First-principles data

- monoclinic Rb2CaSn2Se4 [C2/m]: PBEsol volume of the unit cell (Z = 2) 557.7 Å³
- cubic nickel monoaluminide [P2_13]: HISS cell volume V (Z = 4) 94.57 Å³
- Ge2Si2C [Cm]: MACE-MPA-0 (machine-learned potential) unit cell volume 334.5 Å³, number of atoms in the cell 20, volume per atom 16.73 Å³
- orthorhombic TlZnCl3 [P2_12_12_1]: r2SCAN+rVV10 unit cell volume (Z = 4) 544.6 Å³
- orthorhombic ytterbium dichloride [Pbca]: vdW-DF-cx cell volume (24 atoms) 576.5 Å³
- CaTaBO5 [C2/c]: r2SCAN volume of the unit cell 353.3 Å³, number of atoms in the cell 32
- hexagonal CsAgS [P6_3/mmc]: PET-OMAD-S (machine-learned potential) cell volume (Z = 2) 168.2 Å³
- trigonal Sn2TiS4Se2 [P3m1]: rev-vdW-DF2 volume of the unit cell 205.2 Å³, number of formula units Z 1